First-principles data

crystal & symmetry & case & method & remark & result \\
\hline
CaBaS$_{2}$ & R$\bar{3}$m & temperature: 300 K & r2SCAN+rVV10 & - & lattice thermal conductivity 5.0 W/mK; isotopically pure lattice thermal conductivity 5.0 W/mK; lattice thermal conductivity at a grain size of 100 nm 3.4 W/mK; phonon thermal diffusivity D$_{ph}$ 3.5 mm²/s; volumetric heat capacity at constant volume 1.42 MJ/(m³ K); heat-capacity-weighted anharmonic linewidth (% of frequency) 1.6 \\
Ge$_{0.84375}$Si$_{0.15625}$/Ge$_{0.65625}$Si$_{0.34375}$ interface (substrate: Si(001)) & - & - & HSE06 + spin-orbit coupling & - & conduction band lineup (Ge0.65625Si0.34375 measured from Ge0.84375Si0.15625) -0.078 eV; valence band lineup (Ge0.84375Si0.15625 measured from Ge0.65625Si0.34375) 0.194 eV; calculated E$_{g}$(Ge0.84375Si0.15625) 0.552 eV; calculated E$_{g}$(Ge0.65625Si0.34375) 0.668 eV \\
MoNbTiSb$_{2}$Te$_{5}$ & Cm & - & r2SCAN+rVV10 & - & shear modulus of elasticity 69 GPa; modulus of elasticity 167 GPa \\
HgRb$_{2}$Cs$_{2}$Sb$_{2}$ & R$\bar{3}$m & - & r²SCAN & - & harmonic average of the effective mass of holes over crystal directions 1.274 m₀ \\
amorphous Ge44As8Se31Te17 & - & - & r2SCAN+rVV10 & a learned potential made the glass; this method failed its lab check; its conductivities tend to be low & thermal conductivity at 300 K from Allen-Feldman theory 0.182 W/mK; thermal diffusivity D at T = 300 K 0.128 mm²/s \\
Fe$_{3}$RuTi$_{4}$ & I4/mmm & P = 6 GPa & MACE-MPA-0 (machine-learned potential) & - & mean atomic volume 13.0 A^3/atom \\
AlGaP$_{2}$ & R3m & gallium vacancy, under the most favorable growth conditions for the defect & r2SCAN with HSE06 band edges & further charges may be stable & formation energy for E$_{F}$ in the middle of the band gap 3.43 eV \\
BiLaO$_{3}$ & R3c & - & the Bethe-Salpeter equation (on r2SCAN's bands) & - & BSE-calculated electron–hole binding energy of the lowest-lying spin-singlet exciton 0.528 eV; energy of the first bright exciton relative to the lowest singlet exciton 0.000 meV; energy spacing from the lowest singlet exciton (S$_{1}$) to the first nondark one 0.000 meV; total oscillator strength per unit volume of the lowest-energy bright exciton 1.18 per nm³; oscillator strength of the first bright exciton along its strongest polarization direction 1.8 per nm³ \\
Ga4Sb2S9 & P-3c1 & - & AMSET without the carriers' screening of phonons (r2SCAN's bands fitted to HSE06's, with spin-orbit coupling) & - & fraction of electron scattering due to polar phonons in the pure crystal at 300 K 98 %; thermoelectric power factor (PF) anisotropy ratio, best/worst axis, with electron doping optimised for the best axis (AMSET, T = 300 K) 1.9; peak n-type thermoelectric power factor S²σ at 300 K along the most favorable axis, from AMSET 3.7 μW/(cm K²); σ (AMSET, n$_{e}$ = 10¹⁹ cm⁻³, T = 300 K) 42 S/cm; AMSET-calculated mobility at 300 K for an electron concentration of 10¹⁹ cm⁻³ 26 cm²/(V s) \\
C$_{14}$H$_{10}$F$_{3}$NO & P$\bar{1}$ & - & r2SCAN + spin-orbit coupling & - & energy separation of the spin-split valence bands 0.00 meV; valence-band spin-splitting constant 0.00 eV Å; spin-orbit-induced spin splitting in the conduction band 0.00 meV; conduction-band spin-splitting coefficient α 0.00 eV Å \\
Ni$_{2}$Mg$_{4}$Y & P4$_{2}$/mnm & - & r²SCAN & - & bare plasma frequency ω$_{pl}$ 4.20 eV; rms electron group velocity at E$_{F}$ 4.75 ×10⁵ m/s; product of resistivity and mean free path 14.4 ×10⁻¹⁶ Ω m²; minimum plasma energy ħω_p 3.74 eV; maximum plasma frequency 4.99 eV; best-axis ρλ 10.5 ×10⁻¹⁶ Ω m² \\
CeFeRbS3 & Cmcm & - & r2SCAN+rVV10 & - & Fe–S nearest-neighbor distance 2.31 Å; Ce–S nearest-neighbor distance 2.80 Å; Rb–S nearest-neighbor distance 3.35 Å \\
KAuS3 & C2/c & - & r2SCAN+rVV10 & - & energy offset between the first and second valence bands 0.28 eV \\
HgScCsBr$_{6}$ & P312 & P = 1 GPa & GGA-PBEsol & - & ε$_{∞}$ (isotropic average) 3.856; direction-averaged n(0) 1.964; birefringence Δn (n$_{e}$ − n$_{o}$) -0.230 \\
CaO6RuV & P-31c & - & r²SCAN & - & slope of E$_{g}$ versus pressure -0.9 meV/GPa; calculated dE_g/d ln V 0.09 eV; calculated V(∂E$_{g}$^dir/∂V) 0.17 eV; d ln M/d ln V 0.07; K 105 GPa \\
ZnAu$_{2}$(CN)$_{8}$·8H$_{2}$O & P$\bar{1}$ & - & r2SCAN+rVV10 & - & energy above hull (E$_{hull}$) 298 meV per atom; atomisation energy per atom 4.32 eV atom⁻¹; volumetric mass density 2.65 g/cm³; formation energy with SOC -0.378 eV atom⁻¹ \\